Computed values

Formula	Space group	Method	Result
rhombohedral Li2AgRhCl6	R3	r²SCAN shifted to the HSE06 gap	zero-frequency electronic refractive index 2.09; high-frequency dielectric constant 4.39; RI at 589 nm 2.23; double refraction at long wavelengths 0.030; Δn at 589 nm 0.043; Abbe's number 8.4
Na4Pa3TaN8	R-3m	r²SCAN shifted to the HSE06 gap	zero-frequency electronic refractive index 2.48; high-frequency dielectric constant 6.13; RI at 589 nm 2.62; double refraction at long wavelengths 0.474; Δn at 589 nm 0.558; Abbe's number 13
monoclinic Bi2NiInO6	Pc	r²SCAN+U shifted to the HSE06 gap	zero-frequency electronic refractive index 2.83; high-frequency dielectric constant 7.98; RI at 589 nm 2.22; double refraction at long wavelengths 0.070; Δn at 589 nm 0.133; direct-transition absorption onset at α = 1 × 10⁴ cm⁻¹ 1.16 eV
antifluorite dimagnesium plumbide	-	r²SCAN shifted to the HSE06 gap	zero-frequency electronic refractive index 4.37; high-frequency dielectric constant 19.1; RI at 589 nm 5.00; direct-transition absorption onset at α = 1 × 10⁴ cm⁻¹ 0.85 eV; calculated onset–gap separation (E_onset − E_gap) 0.63 eV; direct-transition absorption onset at α = 10 × 10⁴ cm⁻¹ 1.49 eV